| compound | space group | system | functional | remark | result |
|---|---|---|---|---|---|
| orthorhombic CuPd$_2$Ba$_2$ | #71 | - | r²SCAN | - | reflectance trough wavelength 540 nm; reflectivity at the bottom of the spectral dip 40 % |
| orthorhombic BeSiN$_2$(010) covered by body-centered cubic K(100) | - | - | r2SCAN+rVV10 | - | minimum atom–atom distance between film and substrate 2.60 Å; dipole potential step across the interface -2.22 eV |
| MgHgSe2 | C2/c | - | r²SCAN | doubtful: it relaxed to a cell whose proportions differ from the given one's by over 8% | atomic volume 26.3 Å3/atom |
| Ba4Nb2WO12 | R3m | at 300 K | r²SCAN | - | phonon frequency below which 50% of the heat is carried for a grain size of 100 nm 59 1/cm; phonon frequency below which 90% of the heat is carried for a grain size of 100 nm 305 1/cm |